Within r²SCAN, non-crystalline Co-Ni-P (20 at.% Ni and 15 at.% P, balance Co) (remark: a learned potential made the glass; some cells are partly ordered) is found to have a vibrational contribution to the entropy at room temperature of 3.50 k_B per atom and a zero-point energy of 38.8 meV/atom. Within r²SCAN, Au2Ga with Pt on 8 of 16 Au sites (remark: it fails the test of stability) is found to have a (V_compound − V_elements)/V_elements of -4.04 %, a formation energy of -0.349 eV/atom and a signed distance to the convex hull of competing phases (negative if stable) of 0.102 eV/atom.